Within DFT-r2SCAN, Ge4PdSr2Zn3 (P-4m2) is found to have a field gradient Vzz (Sr) of -1.36 ×10²¹ V/m², a field gradient's asymmetry (Sr) of 0.32, a quadrupole coupling size (Sr) of 10.0 MHz, a highest NQR line (Sr) of 1.66 MHz, a field gradient Vzz (Pd) of 0.41 ×10²¹ V/m² and a field gradient's asymmetry (Pd) of 0.00.
Within DFT-r2SCAN, the interface between crystalline Ir3Pd and zirconia (remark: a learned potential made the glass) is found to have a work function of the parted electrode of 5.449 eV and a unrelaxed work of separation of 1.347 J/m².